DFT results

Q: What does DFT-PBEsol give for Rh2Pd3 [No. 139]?
A: The DOS near EF (about ±0.2 eV) is 1.830 states/eV per atom, the GH is 94.22 GPa, the Young's modulus (Voigt–Reuss–Hill average) is 249.6 GPa, the elastic modulus C11 is 373.3 GPa, the elastic modulus C12 is 141.8 GPa and the elastic modulus C13 is 198.8 GPa.

Q: What does DFT-HSE06 give for TaNb5Ru6(0 0 1) surface [No. 71] (12.6 Å film)?
A: The DOS near EF (about ±0.2 eV) is 0.606 states/eV per atom.

Q: What does DFT-r2SCAN give for CePtPO [No. 129] (at 8 GPa) (remark: doubtful: the average over energy may be far from the value at the Fermi level itself, and can even change the other way)?
A: The DOS near EF (about ±0.2 eV) is 1.046 states/eV per atom.

Task: estimate the DFT-HSE06 result for Sc2RuIn [P4/mmm] (at 4.5 GPa).
Answer: DOS near EF (about ±0.2 eV) 0.226 states/eV per atom and mean magnitude of the group velocity on the Fermi surface 7.587 10⁵ m/s

Task: estimate the revTPSS result for ZrV2N [No. 65].
Answer: DOS near EF (about ±0.2 eV) 1.030 states/eV per atom and mean magnitude of the group velocity on the Fermi surface 2.083 10⁵ m/s

Q: What does DFT-r2SCAN give for Zr2CoNi [P21/m] (+1% biaxial strain in the (001) plane, other dimensions held)?
A: The DOS near EF (about ±0.2 eV) is 0.833 states/eV per atom, the ΔE vs. the undeformed cell is 3.344 meV/atom and the mean in-plane stress (negative in compression) is 3.182 GPa.

Q: What does vdW-DF3-opt1 give for NiCuAl2 [I-4m2]?
A: The DOS near EF (about ±0.2 eV) is 0.315 states/eV per atom and the mean magnitude of the group velocity on the Fermi surface is 7.006 10⁵ m/s.

Task: estimate the DFT-HSE06 result for YAu3Si2 [P6/mmm].
Answer: DOS near EF (about ±0.2 eV) 0.261 states/eV per atom

Task: estimate the DFT (LDA) result for the (100) surface of Sc2CuGa2 [P4/mbm] (6.4 Å film).
Answer: DOS near EF (about ±0.2 eV) 1.010 states/eV per atom

Q: What does vdW-DF3-opt1 give for WVC2 [No. 166] (on the lattice of WTiC2)?
A: The DOS near EF (about ±0.2 eV) is 0.572 states/eV per atom and the mean magnitude of the group velocity on the Fermi surface is 5.300 10⁵ m/s.

Q: What does r2SCAN+rVV10 give for ZrTiSe3Te [No. 8] (-3% biaxial strain in the (100) plane)?
A: The DOS near EF (about ±0.2 eV) is 0.217 states/eV per atom, the ΔE vs. the undeformed cell is 18.14 meV/atom and the mean in-plane stress (negative in compression) is -3.814 GPa.

Task: estimate the DFT (LDA) result for ordered RhCd0.5Hg1.5 [No. 65].
Answer: DOS near EF (about ±0.2 eV) 0.361 states/eV per atom

Q: What does DFT-r2SCAN give for InSn2Sb [No. 160]?
A: The DOS near EF (about ±0.2 eV) is 0.505 states/eV per atom, the mean magnitude of the group velocity on the Fermi surface is 9.277 10⁵ m/s, the ħω_p (directional average) is 7.129 eV, the basal-plane Drude plasma energy ħω_p is 6.352 eV, the Drude ħω_p (c-axis component) is 8.473 eV and the ⟨ρλ⟩ (orientational average) is 11.28 10⁻¹⁶ Ω m².

Task: estimate the DFT-r2SCAN result for Co4Rh [No. 87] (at 8 GPa).
Answer: DOS near EF (about ±0.2 eV) 0.818 states/eV per atom, spin polarization P close to the Fermi level -66.40 % and maximum local spin moment 1.947 μ_B

Task: estimate the MS-B86bl result for Si4C3Ge [Pmm2] (+2% biaxial strain in the (001) plane).
Answer: DOS near EF (about ±0.2 eV) 0.095 states/eV per atom and mean in-plane stress (negative in compression) 5.919 GPa

Q: What does DFT-HSE06 give for Re3Al2Si4 [No. 5]?
A: The DOS near EF (about ±0.2 eV) is 0.245 states/eV per atom.

Q: What does vdW-DF3-opt2 give for Ti4WRu3 [P4/mmm]?
A: The DOS near EF (about ±0.2 eV) is 0.556 states/eV per atom.

Task: estimate the TM result for Mo3Sn [No. 223] (on the lattice of Mo3Al).
Answer: DOS near EF (about ±0.2 eV) 0.545 states/eV per atom

Task: estimate the HSEsol result for RbNaIn2Si2 [No. 99] (on the lattice of KNaIn2Si2).
Answer: DOS near EF (about ±0.2 eV) 0.122 states/eV per atom

Q: What does DFT-PBEsol give for Mg7In [No. 225]?
A: The DOS near EF (about ±0.2 eV) is 0.426 states/eV per atom, the GH is 22.17 GPa, the Young's modulus (Voigt–Reuss–Hill average) is 55.89 GPa, the elastic modulus C11 is 60.41 GPa, the elastic modulus C12 is 28.16 GPa and the elastic modulus C44 is 27.44 GPa.

Task: estimate the DFT-PBEsol result for TiZn2Al5 [No. 12] (+2% biaxial strain in the (010) plane).
Answer: DOS near EF (about ±0.2 eV) 0.350 states/eV per atom, ΔE vs. the undeformed cell 7.011 meV/atom and mean in-plane stress (negative in compression) 3.373 GPa

Task: estimate the optB88-vdW result for Ba3Ge4 [Immm].
Answer: DOS near EF (about ±0.2 eV) 0.539 states/eV per atom

Task: estimate the N12-SX result for Ag3Ga [No. 187].
Answer: DOS near EF (about ±0.2 eV) 0.155 states/eV per atom and mean magnitude of the group velocity on the Fermi surface 14.39 10⁵ m/s

Task: estimate the HISS result for gamma-molybdenum monocarbide [No. 187].
Answer: DOS near EF (about ±0.2 eV) 0.138 states/eV per atom